Calculated properties

[G0W0 with spin-orbit coupling] AlGa7N8 (#156): calculated band gap = 3.83 eV
[DFT-HSE06] Al2As3Ga4Sb3 (#156): calculated band gap = 0.36 eV
[DFT-HSE06] V2.25Cr0.75S4 (C2/m), random alloy: calculated band gap = 0.80 eV
[DFT-HSE06] K2O3S (#164): calculated band gap = 6.38 eV
[DFT-HSE06] rock-salt CaS (Fm-3m): calculated band gap = 3.42 eV [lab value: band gap 4.4 eV (indirect)]
[DFT-HSE06] Ga1.5Sc0.5O3 (C2/m), random alloy: calculated band gap = 4.58 eV
[MS2] Ba2F2ClBr (P4mm): calculated band gap = 5.60 eV
[DFT-HSE06] AgCu2SbSe4 (#121): calculated band gap = 0.28 eV